## K3RbTl4S4 in P3m1
PBEsol results
mean electronic relative permittivity: 5.747
long-wavelength refractive index (mean over directions): 2.397

## BeZnSe2 in Cm, no. 8
r2SCAN results
mean electronic relative permittivity: 5.986
long-wavelength refractive index (mean over directions): 2.447

## Sr2ZnO2Br2 in C2/m, no. 12, +0.5% (100) biaxial strain
r2SCAN+D3(BJ)-ATM results
mean electronic relative permittivity: 3.487
long-wavelength refractive index (mean over directions): 1.867

## AgCuAl2Se4 in I-4
PBEsol results
remark: doubtful
mean electronic relative permittivity: 8.002
long-wavelength refractive index (mean over directions): 2.829